r2SCAN, with a core hole run on tetragonal LaAuSb2 (P4/nmm), element: Au finished: site-averaged gold 4f7/2 XPS binding energy calculated with a core hole = 84.32 eV, site-to-site spread in Au 4f7/2 binding energy (max − min) = 0.00 eV